Simulation summary

Q: What does r2SCAN give for PdPt2Sn4 (R-3m, No. 166)?
A: The ω_p is 6.21 eV, the root-mean-square Fermi velocity is 10.2 ×10⁵ m/s, the product of electrical resistivity ρ and carrier mean free path λ is 13.2 ×10⁻¹⁶ Ω m², the ω_p,min is 4.40 eV, the Drude plasma energy (maximum over directions) is 6.94 eV and the ρ_0λ along the best axis is 10.6 ×10⁻¹⁶ Ω m².

Task: estimate the r²SCAN+rVV10 result for BaSr3Cu2 (C2/m).
Answer: ω_p 2.04 eV, root-mean-square Fermi velocity 3.13 ×10⁵ m/s, product of electrical resistivity ρ and carrier mean free path λ 40.3 ×10⁻¹⁶ Ω m², ω_p,min 1.89 eV, Drude plasma energy (maximum over directions) 2.24 eV and ρ_0λ along the best axis 34.5 ×10⁻¹⁶ Ω m²